DFT results

With r2SCAN+rVV10, we obtain for AgMgGaTe3 (Cm) a cell volume V of 375.7 Å³ and a number of atoms in the cell of 12.